Calculated properties

r2SCAN gives Mo3O8Pb (Immm) a unit cell volume of 301.2 Å³ and a number of formula units Z of 2.
r2SCAN predicts that Ge4MgO9 (C2) has a unit cell volume (28 atoms) of 321.9 Å³.
HSE06+D3 predicts that C12H4N2Se2 (P-1) has a unit cell volume (40 atoms) of 541.3 Å³.
r2SCAN gives Br3CrK (Pnma) a conventional cell volume of 575.8 Å³, a number of formula units Z of 4 and a volume per atom of 28.79 Å³.
r2SCAN gives wurtzite BeSe (P63mc) a unit cell volume (4 atoms) of 69.16 Å³.
PET-OMAD-S (machine-learned potential) predicts that K2MgTe4Ti (I-42m) has a cell volume of 516.6 Å³ and a number of atoms in the cell of 16.
PBEsol predicts that TlBi (P4/mmm) has a volume of the conventional unit cell (Z = 1) of 59.57 Å³.
PBEsol predicts that CoRu3 (Imm2) has a cell volume (8 atoms) of 100.6 Å³.